* In2BaP2 (space group P63/mmc, hexagonal): PET-MAD-S 1.6 (machine-learned potential) unit-cell volume (10 atoms) 280.9 Å³
* B2 AgMg (space group Pm-3m, cubic): r²SCAN+rVV10 cell volume 35.50 Å³, number of formula units Z 1
* RbInTe2 (space group I4/mcm): r2SCAN cell volume (Z = 4) 598.4 Å³
* HgZn5O6 (space group C2/m, monoclinic): PBEsol conventional cell volume (24 atoms) 251.8 Å³
* MgAlIO6 (space group P-31c): r2SCAN unit cell volume (18 atoms) 190.1 Å³
* SrCaTe4 (space group P4/nbm): LDA unit-cell volume 368.1 Å³, number of formula units Z 2
* PbB2GeO6 (space group R-3, rhombohedral): HSE06 volume of the unit cell (hexagonal axes) 332.1 Å³, number of atoms in the cell 30
* UCu2Ba2Se6 (space group C2/m, monoclinic): r²SCAN+rVV10 volume of the unit cell (Z = 2) 610.7 Å³
* PtNiSi (space group P-62m, hexagonal): PBEsol cell volume 116.0 Å³, number of atoms in the cell 9, volume per atom 12.89 Å³
* BiNbO4 (space group P2/c): HSE06 cell volume 157.7 Å³, number of formula units Z 2
* RuMnAs (space group P-62m, hexagonal): r2SCAN cell volume 132.8 Å³, number of formula units Z 3
* TiSi5C6 (space group R3, rhombohedral): GFN1-xTB (tight binding) unit cell volume (hexagonal axes, Z = 3) 409.3 Å³
* Pt3Pd2Ti4 (space group C2/m, monoclinic): r2SCAN volume of the conventional unit cell 277.9 Å³, number of atoms in the cell 18, volume per atom 15.44 Å³
* Cu2BaSe2 (space group Pnma, orthorhombic): r2SCAN conventional cell volume (20 atoms) 433.5 Å³
* CoMgC (space group Pnma, orthorhombic): r2SCAN unit-cell volume (Z = 16) 534.2 Å³
* AuRb (space group Cmcm, orthorhombic): HSE06+D3 unit cell volume (8 atoms) 269.4 Å³